| Compound | Symmetry | System | Functional | Remark | Result | experiment |
|---|---|---|---|---|---|---|
| BCMn3 | Cmcm | double counting: fixed, bands: pbesol, kelvin: 600 | PBEsol+DMFT at 600 K with a fixed double counting | - | proportion of states on the magnetic ions at the poorer edge of the DMFT band gap, defined as 0 if the gap is absent or set by a broad band 0.00 % | - |
| NSb2Ti4 | Pbam | - | r2SCAN | - | theoretical band gap Eg 0.00 eV | - |
| RhPt3Cu2 | P4/mmm | - | r2SCAN | - | unscreened intraband plasma energy 6.28 eV; minimum unscreened plasma energy over polarizations 5.44 eV; −ε1/ε2 at 633 nm 0.69; solar absorptance of an opaque sample 26 %; luminous transmittance T_lum for a 10 nm thin film 20 %; energy width ΔE of the hyperbolic window 0.00 eV | - |
| Cu3Ni3Sn2 | Fmmm | - | r2SCAN | - | frequency of the lowest Γ-point optical mode (negative values denote imaginary frequencies) 59.76 cm^-1 | - |
| PbBrF | P4/nmm | - | r2SCAN | - | cell length a 4.179 Å; unit-cell parameter c 7.733 Å | a = 4.19, c = 7.61 Å (E0_1 type) |
| In2VTe4 | P-3m1 | - | r²SCAN+rVV10 | - | mean energy of the filled tellurium 5s states measured from the valence band edge -11.43 eV; number of 5p electrons per tellurium atom in filled states 4.4; mean energy of the filled tellurium 5p states measured from the valence band edge -2.88 eV | - |
| InNa3Se6Tm2 | C2/m | N on the Se site (N_Se), 4i site at (0.25, 0, 0.73) | r²SCAN+rVV10 with HSE06 band edges | 4f levels left out | (-/0) level relative to the valence band maximum 0.43 eV; (-/0) level's depth below the conduction band minimum 1.77 eV | - |
| CoMg23Y6 | Fm-3m | - | r2SCAN | - | cell volume per atom 24.3 Å³ per atom | - |
| Hf2Ti3Zn3 | Pmmm | - | r2SCAN | - | Hf-5d N(EF) per eV per Hf atom 0.78; Ti-3d N(EF) per eV per Ti atom 0.81; Zn-3d N(EF) per eV per Zn atom 0.014 | - |
| C3OTi4 | R-3m | - | r2SCAN | - | elastic modulus c11 479 GPa; elastic modulus c12 137 GPa; elastic modulus c13 125 GPa; elastic modulus c33 450 GPa; elastic modulus c44 151 GPa; elastic modulus c14 10.2 GPa | - |
| CdMn3Se2Te2 | R3m | at p = 1.5 GPa | PET-OMat-S (machine-learned potential) | not the ground state | cell volume per atom 28.8 Å³ per atom | - |
| Bi2Rh3S2 | I213 | neutral interstitial H atom (H_i), 28-site supercell | r²SCAN+D3(BJ)-ATM | doubtful: the cells may differ in a second way, such as a distortion that only some of them made, so their differences needn't come from the stated change | density of states N(E) averaged over approximately EF ± 0.4 eV 0.420 states/eV per atom | - |
| H3NaO6Se2(011) surface | P21/c | terminated by H over Se, O, O and H, from the bulk band edges | r2SCAN | - | surface electron affinity (EA) 2.17 eV | - |
| Mg3WPt12 | P4/mmm | neutral Pt vacancy (site 5 of 5), 32-atom cell | MS-PBEl | - | density of states N(E) averaged over approximately EF ± 0.4 eV 0.652 states/eV per atom | - |
| BaSrLaAlO5 | Ima2 | - | r²SCAN+U, at the ground state's structure | - | estimated depth of the Ce³⁺ 5d level below the conduction band edge 0.74 eV | - |
| O9ScV3 | C2/c | - | r²SCAN+rVV10 | - | crystallographic density Dx 2.73 g/cm^3; formation energy with respect to competing phases 28 meV per atom; atomisation energy per atom 6.23 eV/atom | - |
| Ge6Mn6Tb | P6/mmm | - | r2SCAN | - | net magnetisation without the 4f contribution 0.00 μB per formula unit | - |
| C12H14ClN3 | P-1 | - | r²SCAN+rVV10 shifted to the HSE06 gap | - | refractive index extrapolated to infinite wavelength 2.01; high-frequency relative permittivity 4.03; 589 nm refractive index 2.39; long-wavelength birefringence 1.001; refractive-index anisotropy at 589 nm 1.795; direct absorption edge (α = 1 μm⁻¹) 2.48 eV | - |
| monoclinic ScOF | P21/c | - | HSE06 | - | theoretical smallest direct gap 6.55 eV | - |
| AgSe4Sr2Y | P2/m | - | r²SCAN+rVV10 | - | EFG Vzz (Ag) 3.29 ×10²¹ V/m²; Ag-site field-gradient asymmetry parameter 0.08; EFG Vzz (Y) -3.24 ×10²¹ V/m²; Y-site field-gradient asymmetry parameter 0.50 | - |
| CLaO | C2/m | - | PBEsol | - | cell volume per atom 16.7 Å³ per atom | - |
| Tl2FeCl4 | P21 | - | r²SCAN+U+rVV10 | Some of its fitted couplings may be false, so none of these values can be relied on | Curie–Weiss temperature -4.2 K | - |
| CuAu-I ordered InGaAs2 | P-4m2 | Sn on In's site next to Sn on In's site, an ordered alloy | HSE06 | Sn_In–Sn_In(+2) can rearrange into a lower defect | binding energy Eb (Fermi level at the valence band maximum, positive = bound) -0.26 eV; binding energy Eb (Fermi level in the middle of the gap, positive = bound) -0.26 eV; binding energy Eb (Fermi level at the conduction band minimum, positive = bound) -0.26 eV; binding energy Eb (neutral defects, positive = bound) -0.26 eV | - |
| LiO8Ta3 | C2/c | - | evGW0 from r²SCAN | - | evGW0 direct band gap 5.68 eV | - |
| Pd4Sb4TiZr2 | I-42m | - | r²SCAN + spin-orbit coupling | The undoped crystal's own electrons and holes change the coefficient by 10 μV/K or more up to 10¹⁸ per cm³ at 600 K and up to 10¹⁹ at 900 K, and the second set's often at heavier doping and lower temperature too. Those values hang on the gap, and on giving electrons and holes the same relaxation time. HSE06 gives these bands a gap of 0.79 eV | intrinsic Saa(300 K) 580 μV K⁻¹; intrinsic Saa(600 K) 240 μV K⁻¹; intrinsic Saa(900 K) 113 μV K⁻¹; undoped c-axis Seebeck coefficient at 300 K -1279 μV K⁻¹; undoped c-axis Seebeck coefficient at 600 K -540 μV K⁻¹; undoped c-axis Seebeck coefficient at 900 K -238 μV K⁻¹ | - |
| Sc4HO3 | Pm-3m | (100) surface | r2SCAN | - | surface formation energy 1.06 J m-2 | - |
| MoO4Tm | C2/c | - | r²SCAN+U | - | net magnetisation without the 4f contribution 0.00 μB per formula unit | - |
| alpha-MnO4S | - | - | HSE06 | in its own antiferromagnetic order | magnetization M 0.00 μB per atom | - |
| BiS3Sc | R3c | uniaxial strain ε = -0.8% along [1-100] | r2SCAN | - | frequency of the lowest Γ-point optical mode (negative values denote imaginary frequencies) 50.80 cm^-1 | - |
| CuTa5 | P-1 | - | HSE06 | - | cell volume per atom 17.2 Å³ per atom | - |
| La3CO2 | Fddd | - | r2SCAN | - | imaginary dielectric function ε2 (interband only) at 3 eV 2.2; imaginary dielectric function ε2 (interband only) at 5 eV 3.3 | - |
| C12H10Li2O6 | C2/c | - | r²SCAN+rVV10 | - | energy separation between the two highest valence bands 0.28 eV | - |